First-principles data

Calculations on a neutral Y-on-Mg antisite in MgLa2YO in P4/mmm (40-atom cell, from the pure elements) with r2SCAN+SOC yield a formation energy E_f of 0.5 eV.
Calculations on tetragonal Cr1 Pt8 in I4/mmm with r2SCAN meta-GGA yield a shortest Pt–Pt distance of 2.71 Å and a minimum Cr–Pt interatomic distance of 2.74 Å.
With r2SCAN meta-GGA, we obtain for rhombohedral Bi1 Na4 Pu3 S8 in R-3m a maximum phonon frequency of 280 1/cm, a frequency of the highest longitudinal optical (LO) mode at the Γ point of 280 1/cm, an arithmetic mean of the phonon frequencies of 159 1/cm, a Debye temperature from the first moment of the phonon density of states of 304 K, a widest gap in the phonon density of states of 0 1/cm and a vibrational energy at 0 K of 29.5 meV/atom.
With DFT (PBEsol), we obtain for EuIn2O4I in P4/mmm (remark: without LO-TO splitting) a highest optical phonon frequency at Γ of 536 1/cm.
With SCAN, we obtain for Heusler Pd2TiIn a Ti spin magnetic moment m_s of 0.00 μB.
Calculations on monoclinic As3 Ca1 Fe2 P1 Sr1 in Pm (double counting: fixed, bands: pbesol, kelvin: 600) with PBEsol+DMFT at 600 K with a fixed double counting, paramagnetic yield a calculated paramagnetic-phase band gap from dynamical mean-field theory of 0.0 eV, a DFT+DMFT mass enhancement factor of 1.33, a linear specific-heat coefficient γ (DMFT, per f.u.) of 14.8 mJ/(mol K²), a DMFT long-time local moment along one axis in the paramagnetic state, maximum over sites of 0.33 μB and a largest equal-time local moment ⟨m_z²⟩^(1/2) from dynamical mean-field theory (DMFT) of 1.75 μB.
With r2SCAN + spin-orbit coupling, we obtain for GaOF in P41212 a hole-band spin splitting of 0.00 meV and a magnitude of the conduction-band spin splitting of 0.00 meV.
Calculations on tetragonal Ga5 Ir4 Pt1 in P4/mmm with r2SCAN meta-GGA yield a hyperbolic window width of 0.00 eV and an average interband ε₂ between 800 and 2500 nm of 29.
Calculations on monoclinic Pd4 Sc2 Zn3 in C2/m with r2SCAN meta-GGA yield a K_0 of 132 GPa.
With r2SCAN with HSE06 band edges, we obtain for the point defect O_i in monoclinic Bi6 Mg1 O16 S2 in C2 (remark: further charges may be stable) a transition level ε(+2/+1) measured from the VBM of 0.56 eV, a transition level ε(+2/+1) measured down from the CBM of 3.74 eV, a transition level ε(+1/0) measured from the VBM of 0.90 eV, a transition level ε(+1/0) measured down from the CBM of 3.40 eV, a transition level ε(0/-2) measured from the VBM of 1.91 eV and a transition level ε(0/-2) measured down from the CBM of 2.39 eV.
Calculations on As_Si at the CoSi2(110)/Si(110) interface (1.59 x 10^14 cm^-2) with r2SCAN meta-GGA (remark: the contact is strongly strained; an idealized interface; this method failed its lab check) yield a total energy with the impurity replacing Si in the interior of Si minus that with it at the main interface site of 0.56 eV, an energy on the substitutional site in the fifth atomic layer of Si relative to the main interface site of 0.49 eV, a site energy when replacing a host atom in the third silicon atomic layer, with the main interface site taken as zero of 0.33 eV, a dopant energy on the Si lattice site in the second Si atomic layer from the interface, relative to the primary interface site of 0.18 eV, an energy with respect to the main interfacial site when replacing Si in the first atomic layer of silicon of 0.00 eV and an energy for Si-site substitution in the CoSi2 interior with respect to the main interfacial site of 0.71 eV.
With r2SCAN+rVV10 with HSE06 band edges, we obtain for an Al(100) contact on Sr3Sn2O7(100) (remark: this method failed a lab check: a barrier's change between two metals on one substrate) a Φ_Bn of -0.253 eV and a Φ_Bp of 4.38 eV.
Calculations on orthorhombic Ca3 Ni1 P2 in Pnma with r2SCAN meta-GGA yield an EFG V_zz (Ni) of 13.8 ×10²¹ V/m², a Ni quadrupolar asymmetry parameter η_Q of 0.20, a magnitude of the Ni quadrupole coupling constant of 53.9 MHz and a highest pure quadrupole resonance frequency of nickel of 27.2 MHz.
With r2SCAN meta-GGA, we obtain for trigonal Hg1 Te3 Zn2 in P3m1 (strained +3.6% in shear between [1-100] and [11-20]) a frequency of the lowest Γ-point optical mode (negative values denote imaginary frequencies) of 23.89 1/cm.
Calculations on monoclinic Ba4 Mo2 O7 S1 in C2/m with DFT (PBEsol) yield a density of states within about 0.4 eV of the Fermi energy of 0.406 states/eV per atom.
With r2SCAN meta-GGA, we obtain for trigonal Cu3 Fr1 O2 in P-3m1 a distance to the convex hull of 0.0 meV/atom, a density ρ of 5.68 g cm⁻³ and a spin-orbit-corrected formation energy per atom of -0.800 eV atom⁻¹.
Calculations on tetragonal Mn1 Se4 Zn3 in I-42m with r2SCAN meta-GGA yield a paramagnetic Curie temperature θ_p of -33 K.
With HSE06 hybrid DFT, we obtain for monoclinic C3 Si3 Sn2 in Pm (biaxially strained by +1% in the (100) plane) an average volume per atom of 15 Å³/atom.
Calculations on Ta2Au3 in P4/nmm with r2SCAN meta-GGA yield a ΔH_f of 0.0 eV atom⁻¹.
With r2SCAN meta-GGA, we obtain for tetragonal Mn1 Nb1 Ru1 Ta1 in P4mm an EFG V_zz (Ta) of -1.35 ×10²¹ V/m², a Ta quadrupolar asymmetry parameter η_Q of 0.00, a magnitude of the Ta quadrupole coupling constant of 104 MHz, a highest pure quadrupole resonance frequency of tantalum of 22.2 MHz, an EFG V_zz (Nb) of 0.08 ×10²¹ V/m² and a Nb quadrupolar asymmetry parameter η_Q of 0.00.
With DFT (PBEsol), we obtain for trigonal Cd1 S8 Zn7 in P3m1 (remark: without LO-TO splitting) a highest optical phonon frequency at Γ of 346 1/cm.
Calculations on monoclinic C5 Ta6 in C2/m with r2SCAN meta-GGA yield a Bader volume averaged over Ta sites of 12.4 Å³ and a Bader volume averaged over C sites of 11.4 Å³.
With r2SCAN+rVV10, we obtain for tetragonal Ba11 In6 O3 in I4/mcm a modulus of rigidity of 21 GPa and a Young's modulus of 52 GPa.
Calculations on monoclinic C1 Ge3 Pb2 in Cm (at 2 GPa) with MACE-MPA-0 (machine-learned potential) (remark: without LO-TO splitting) yield a highest optical phonon frequency at Γ of 533 1/cm.
With DFT (PBEsol), we obtain for a (100) slab of tetragonal Ga1 Ge2 Mg1 Sr1 in I-4m2 (8.6 Å thick layer) a density of states within about 0.2 eV of the Fermi energy of 0.467 states/eV per atom.
Calculations on trigonal Ga2 Pt2 Sr1 Y1 in P-3m1 with r2SCAN meta-GGA yield a DOS at E_F of 0.53 per eV per atom.
Calculations on tetragonal Cl1 Ga1 O3 Sr2 in P4/nmm with r2SCAN meta-GGA yield a number of 4s electrons per gallium atom in filled states of 0.5, a centroid of the occupied Ga 4s PDOS (E_VBM = 0) of -5.92 eV, a number of 4p electrons per gallium atom in filled states of 0.8, a centroid of the occupied Ga 4p PDOS (E_VBM = 0) of -3.46 eV, a number of 2p electrons per oxygen atom in filled states of 5.2 and a centroid of the occupied O 2p PDOS (E_VBM = 0) of -1.87 eV.
Calculations on monoclinic Al1 Cl2 F4 Tl1 in C2/m with r2SCAN meta-GGA yield a density ρ of 4.892 g cm⁻³, an average distance from each atom to its closest neighbor of 1.994 Å, a lattice parameter a of 9.673 Å, a b-axis lattice constant of 6.307 Å, a c of 4.828 Å and a β angle of the conventional unit cell of 119.3 degrees.
With r2SCAN+rVV10, we obtain for monoclinic Cl1 Cs1 Pa1 Te2 in P2_1/m a m_e* (DOS) of 12 m0, an effective conduction band density of states (300 K) of 1e+21 per cm³, an energy offset of the next same-spin conduction band of 0.07 eV, a m_dh* of 20 m0, an effective DOS N_v (T = 300 K) of 2.3e+21 per cm³ and a separation of the two highest valence bands in the VBM spin channel of 0.05 eV.
With r2SCAN+rVV10, we obtain for a neutral S vacancy in ZrSnS3 in Pnma (site 4c at 0.27 0.25 0.22, S-rich) a formation energy of the unrelaxed defect of 3.24 eV and a ΔM_tot of 0.0 μB.
Calculations on the SrPd2(100)/SrTiO3(100) interface with r2SCAN+rVV10 yield a shortest interatomic distance across the interface of 2.30 Å and an interface dipole potential of -0.81 eV.
With r2SCAN meta-GGA, we obtain for tetragonal Fe2 Ga1 V1 in P4/mmm a number of 4p electrons per gallium atom in filled states of 2.6 and a centroid of the occupied Ga 4p PDOS (E_F = 0) of -4.01 eV.